[r2SCAN meta-GGA] Ba5SrAg6 (Cmmm): cell volume V = 797.0 Å³, number of atoms in the cell = 24
[GFN1-xTB (tight binding)] Al₃As₂P (Cmc2₁): unit cell volume = 515.7 Å³, number of formula units Z = 4, volume per atom = 21.49 Å³